NbZrGe2O8 (P-42m) by MACE-MPA-0 (machine-learned potential) => unit-cell volume 131.5 Å³, number of atoms in the cell 12
SnHgAg2S2Se2 (Fmm2) by PET-OMat-S (machine-learned potential) => volume of the unit cell 870.1 Å³, number of atoms in the cell 32
NiFe3Zr2 (R-3m) by DFT-r2SCAN => unit cell volume (hexagonal axes, Z = 3) 261.2 Å³
ScBN2 (P3m1) by PET-MAD-S 1.6 (machine-learned potential) => cell volume (Z = 1) 41.31 Å³